Formula  Space group  Theory  Remark  Result
La7BiNi8O16(O2)8  No. 1  r2SCAN+U  -  cell volume 616.3 Å³; number of atoms in the cell 48
Ti2PdAu  No. 225  PET-OMat-S (machine-learned potential)  -  cell volume 267.6 Å³; number of atoms in the cell 16
Zr3N4  No. 220  SevenNet-0+D3(BJ) (machine-learned potential)  -  cell volume (Z = 4) 453.9 Å³; volume per atom 16.21 Å³
Ga4Al2O9  C2/m  r2SCAN  -  cell volume 603.6 Å³; number of formula units Z 4; volume per atom 10.06 Å³
In2HfO5  No. 15  r2SCAN  -  cell volume 417.3 Å³; number of formula units Z 4
AlAsSiS  P3m1  r2SCAN+rVV10  -  cell volume (Z = 1) 90.29 Å³
α-SnS  Pnma  MACE-MPA-0 (machine-learned potential)  -  cell volume (8 atoms) 209.2 Å³
KFeBr4  No. 88  r2SCAN+rVV10  -  cell volume (24 atoms) 784.3 Å³
VPdPt  No. 47  PBEsol  -  cell volume (6 atoms) 83.98 Å³; volume per atom 14.00 Å³
Ba2ScLiO4  No. 123  r2SCAN+D3(BJ)-ATM  -  cell volume (Z = 1) 134.6 Å³
thortveitite-type Sc2Ge2O7  No. 12  PBEsol  -  cell volume (Z = 2) 273.2 Å³
CdHg3Zn4S8  No. 156  SOGGA  -  cell volume 350.1 Å³; number of formula units Z 1
MgFePdPt  No. 47  PBEsol  -  cell volume 230.4 Å³; number of formula units Z 4
Mg2Zn3Al  No. 166  r2SCAN  -  cell volume (hexagonal axes, 18 atoms) 299.4 Å³
PdAuPb8  No. 21  PBE  -  cell volume (Z = 2) 589.1 Å³
Na2NiCl5  No. 107  PBEsol  doubtful: it relaxed to a cell whose proportions differ from the given one's by over 8%  cell volume 372.9 Å³; number of formula units Z 2; volume per atom 23.30 Å³